clinohedrite (CaZnSiO4·H2O) was studied in r²SCAN+rVV10, where its total magnetic moment per atom equals 0.00 μ_B/atom.
Within r2SCAN, Cu2ZnSiTe2Se2 (C2) is found to have a total magnetic moment per atom of 0.00 μ_B/atom.
Within r2SCAN, TiMnAu6 (P4/mmm) is found to have a total magnetic moment per atom of 0.79 μ_B/atom.
Within r²SCAN+rVV10, Cs2MnNp2Se6 (C2/m) is found to have a total magnetic moment per atom of 0.00 μ_B/atom.
Within r²SCAN+U, Ni2PtF8 (C2/m) is found to have a total magnetic moment per atom of 0.00 μ_B/atom.
Within r²SCAN+U+rVV10, TlMnFeCl6 (P312) is found to have a total magnetic moment per atom of 0.00 μ_B/atom.
Co2NiIr3 (Cmmm) was studied in r2SCAN, where its total magnetic moment per atom equals 0.14 μ_B/atom.
Within DD-r²SCANH, Rb2MnBr2Cl2 (Cmm2) (2 + 2 superlattice) (remark: not the ground state) is found to have a total magnetic moment per atom of 0.71 μ_B/atom.